| Compound | Symmetry | Method | Spectral width of the hyperbolic regime [eV] | Interband ε$_{2}$ averaged over 800–2500 nm |
|---|---|---|---|---|
| Y$_{6}$AsP$_{2}$Te$_{3}$ | C2/m, monoclinic | r2SCAN+rVV10 | 0.51 | 3.2 |
| Sc$_{2}$RhCuGa$_{4}$ | Amm2, orthorhombic | r2SCAN meta-GGA | 0.00 | 30 |
| Sc3Zn2Al | Cmmm | r2SCAN meta-GGA | 0.00 | 15 |
| Ca$_{2}$PtAu | Amm2, orthorhombic | r2SCAN meta-GGA | 0.00 | 9.0 |